Simulation summary

| Formula | Space group | Functional | Result |
|---|---|---|---|
| Pb₅Si₄C₃ | Pm | DFT-r2SCAN | mass density 7.084 g/cm^3; ⟨d_NN⟩ 2.106 Å; unit-cell parameter a 7.332 Å; lattice parameter b 3.930 Å; cell length c 9.641 Å; angle between the a and c axes of the conventional cell 92.11 ° |
| BaSrYCu4O8 | Amm2 | PBEsol+DMFT at 600 K | magnetic-ion character at the poorer band edge in DMFT, set to 0 if gapless or if a wide band determines the gap 0.00 % |